When amorphous Si56Al30B14 oxide is calculated with r²SCAN+rVV10 (remark: a learned potential made the glass), the mean Z*_Al is 2.66 e, the mean Z*_B is 2.22 e, the mean Z*_O is -1.63 e and the mean Z*_Si is 3.19 e. We ran r2SCAN meta-GGA on rhombohedral tricalcium uranate in R-3, #148 and found that its first-neighbor distance r(U–O) is 2.08 Å and its first-neighbor distance r(Ca–O) is 2.30 Å.